First-principles data

formula & space group & case & observed & method & remark & result \\
\hline
Sr5MgO6 (strontium magnesium oxide) & C2/m, #12 & - & - & rigid-ion Morse (force field) & without LO-TO splitting & highest Γ-point phonon frequency 505 1/cm \\
Bi2O2S & I4/mmm, #139 & - & - & r2SCAN meta-GGA & has imaginary modes & most negative vibrational frequency of the lattice -36 1/cm; upper limit of the phonon spectrum 533 1/cm; frequency of the highest longitudinal optical (LO) mode at the Γ point 532 1/cm \\
Ba2Pd4Ga3Ge & P-4m2 & - & - & r2SCAN meta-GGA & - & orbital-resolved DOS at EF for Ba 5d (eV⁻¹ per Ba atom) 0.53; orbital-resolved DOS at EF for Pd 4d (eV⁻¹ per Pd atom) 0.25; orbital-resolved DOS at EF for Ga 4s (eV⁻¹ per Ga atom) 0.076; orbital-resolved DOS at EF for Ga 4p (eV⁻¹ per Ga atom) 0.61; orbital-resolved DOS at EF for Ge 4s (eV⁻¹ per Ge atom) 0.031; orbital-resolved DOS at EF for Ge 4p (eV⁻¹ per Ge atom) 0.77 \\
NiGa2Se4 & P1 & - & - & r2SCAN shifted to the HSE06 gap & - & index of refraction at 589 nm along a principal axis tilted 39° from b 3.38; refractive index for 589 nm light polarised at an angle of 20° to the a-axis 3.57; principal index of refraction at λ = 589 nm with vibration direction 41° from c 3.83 \\
RbAg3Cd(CN)6 & P312, #149 & - & - & r2SCAN shifted to the HSE06 gap & - & n(0) 1.72; electronic contribution to the dielectric constant 2.94; refractive index at 589 nm 1.76; birefringence in the long-wavelength limit 0.115; birefringence (λ = 589 nm) 0.101; Abbe number Vd 20 \\
Ag2TeSe & P1, #1 & - & - & r2SCAN+rVV10 & - & plasma frequency 2.01 eV; root-mean-square Fermi velocity 2.81 ×10⁵ m/s; resistivity–mean free path product (ρλ) 36.0 ×10⁻¹⁶ Ω m²; smallest principal plasma frequency 1.63 eV; largest principal plasma frequency 2.51 eV; ρλ along the most favorable axis 25.3 ×10⁻¹⁶ Ω m² \\
K10Zn4Ge4Se3S14 & R3m, #160 & - & - & HSE06 hybrid DFT & - & E_f -1.05 eV/atom \\
K2SrThS4 (potassium strontium thorium sulfide) & P2/m, #10 & - & - & r2SCAN with spin–orbit coupling & - & energy separation of the spin-split valence bands 0.00 meV; spin-splitting parameter α of the valence band 0.00 eV Å; spin-orbit-induced spin splitting in the conduction band 0.00 meV; SOC-induced spin-splitting parameter α (conduction band) 0.00 eV Å \\
AgScSnTe3 (silver scandium tin telluride) & Cmcm, #63 & - & - & r2SCAN+rVV10 & - & principal EFG component Vzz at the Ag site 2.86 ×10²¹ V/m²; EFG asymmetry parameter η at the Ag site 0.48; principal EFG component Vzz at the Sc site 1.47 ×10²¹ V/m²; EFG asymmetry parameter η at the Sc site 0.82; modulus of the scandium nuclear quadrupole coupling e²Qq/h 7.83 MHz; maximum scandium nuclear quadrupole resonance (NQR) frequency 1.56 MHz \\
Mg-Pd-Sn compound Mg4Pd2Sn5 & P2/m, #10 & - & - & r2SCAN meta-GGA & - & energy width ΔE of the hyperbolic window 0.00 eV; mean interband ε″ (800–2500 nm) 66 \\
Sc-Zn-Ga compound Sc4ZnGa3 & R-3m, #166 & - & - & r2SCAN meta-GGA & - & average Bader charge of Sc 1.39 e; average Bader charge of Zn -1.09 e; average Bader charge of Ga -1.49 e \\
Sr-Au-Zn compound Sr2Au5Zn2 & P4/mmm, #123 & - & - & r2SCAN meta-GGA & - & energy width ΔE of the hyperbolic window 0.00 eV; mean interband ε″ (800–2500 nm) 36 \\
Rb3Mn2Cl7 & I4/mmm & (112) surface, ending in Rb over Cl and 2 Cl, from the bulk band edges & - & HSE06 hybrid DFT & - & surface EA 1.18 eV \\
Cu-Ga-Al compound Cu2GaAl & Pmmn, #59 & - & - & r2SCAN meta-GGA & - & energy width ΔE of the hyperbolic window 0.00 eV; mean interband ε″ (800–2500 nm) 48 \\
Mn-Pt-Cu compound MnPt6Cu & P4/mmm, #123 & - & - & r2SCAN with spin–orbit coupling & - & magneto-crystalline anisotropy energy density K_MCA -2.68 MJ/m³; magnetic anisotropy ΔE -2.0 meV per magnetic atom \\
Pd-Au-Bi compound Pd5AuBi & P4/mmm, #123 & - & - & r2SCAN meta-GGA & - & lightness (L*) 81; CIELAB a* 2; CIELAB b* 2; C* 3 \\
Zn3V2O8 & Cmce & holes & - & HSE06 with spin–orbit coupling & - & Seebeck coefficient S at T = 300 K and doping concentration 1e+18 cm⁻³ 571 uV/K; Seebeck coefficient S at T = 300 K and doping concentration 1e+19 cm⁻³ 375 uV/K; Seebeck coefficient S at T = 300 K and doping concentration 1e+20 cm⁻³ 194 uV/K; Seebeck coefficient S at T = 300 K and doping concentration 1e+21 cm⁻³ 84 uV/K \\
Cd3Zn2Se2Te3 & Imm2, #44 & (010) in-plane biaxial strain of +2%, no out-of-plane cell relaxation & - & Stillinger-Weber (force field) & - & lowest zone-center optical phonon frequency (negative if imaginary) 44.54 1/cm \\
Ti3SiN & Cmcm & - & - & r2SCAN meta-GGA & - & magnetic moment per atom 0.00 μB/atom \\
Sc3Ga5TaO14 (scandium gallium tantalum oxide) & P321, #150 & - & - & r2SCAN meta-GGA & - & crystal density 5.64 g cm⁻³; formation energy with respect to competing phases 198 meV per atom; cohesive energy 5.80 eV/atom; DOS at the Fermi level 0.09 per eV per atom \\
CuC2NH2Br & P-1, #2 & - & - & r2SCAN+rVV10 shifted to the HSE06 gap & - & refractive index for 589 nm light polarised at an angle of 4° to the a-axis 1.93; principal index of refraction at λ = 589 nm with vibration direction 29° from c 2.24; index of refraction at 589 nm along a principal axis tilted 47° from b 2.50 \\
Sc-Ru-Pd compound Sc4Ru3Pd & P4/mmm, #123 & - & - & r2SCAN meta-GGA & - & compression modulus 145 GPa \\
Ba3Ga2N4 & C2/c & - & Ba3Ga2N4 (orthorhombic, Pnna): density 6.148 g/cm³ (calculated from X-ray cell) & r2SCAN meta-GGA & - & modulus of elasticity in shear 37.0 GPa; modulus of elasticity in tension 95.6 GPa; Poisson coefficient 0.29; crystal density 6.24 g cm⁻³; hydrostatic bulk modulus 76.0 GPa; universal anisotropy index A^U 0.85 \\
Hf4VS6Se4 & P3m1, #156 & at the lattice parameters of Hf4ZrS6Se4 & - & DFT-LDA & - & density of electronic states g(E) within roughly 0.4 eV on either side of the Fermi level 0.243 states/eV per atom; spin polarization near the Fermi level 66.63 %; largest on-site spin moment 1.201 μ_B \\
GePtO4 & I41md & - & - & SG4 & - & harmonic mean of the directional hole effective masses 1.800 m_e \\
Cu2HfRuS5 & Pmn21 & - & - & r2SCAN+rVV10 & - & crystal density 6.23 g cm⁻³; formation energy with respect to competing phases 64 meV per atom; cohesive energy 4.98 eV/atom \\
Zn-In compound ZnIn2 & Fm-3m, #225 & - & - & r2SCAN meta-GGA & - & density of states at the Fermi level 0.35 per eV per atom \\
Ruddlesden-Popper Ba2SnO4 & I4/mmm, #139 & - & - & HSE06 (on a learned potential's structures, which DFT didn't relax again where its forces were small, with any size correction from that potential's own relaxations, and in HSE06's lattice) & here with no correction for the supercell's size & HSE06-calculated migration energy Em of Cu_i along the easiest route 0.594 eV \\
ScSnS3 & R-3 & - & - & r2SCAN+rVV10, without spin-orbit coupling, over all directions & - & electron effective mass 0.72 m_e \\
Bi4MnS7 & C2/m & - & - & r2SCAN+rVV10 & - & me* along b 0.14 m_e; me*[100] 0.27 m_e; me* (⊥ ab) 1.2 m_e \\
Ti4PAsBiSb & P2/m, #10 & biaxially strained by -3% in the (001) plane & - & r2SCAN meta-GGA & without LO-TO splitting & highest Γ-point phonon frequency 452 1/cm \\
Cr3B4 (chromium boride) & Immm, #71 & - & formation enthalpy -281.2 kJ/mol, or -0.4163 eV/atom (orthorhombic, 298 K) & vdW-DF3-opt2 & - & E_f -0.46 eV/atom \\